Simulation summary

formula & space group & functional & remark & result \\
\hline
triclinic C20H10ClFN2O & P-1 & r²SCAN+rVV10 & - & shortest C–H distance 1.08 angstrom; shortest C–O distance 1.22 angstrom; shortest C–F distance 1.34 angstrom; shortest C–N distance 1.34 angstrom; minimum C–C interatomic distance 1.36 angstrom; shortest C–Cl distance 1.73 angstrom \\
ErPt2/4H-SiC (000-1) contact & - & r²SCAN with HSE06 band edges & this method failed its lab check; 4f levels left out & Schottky barrier height for electrons 1.16 eV; Schottky barrier height for holes 1.97 eV \\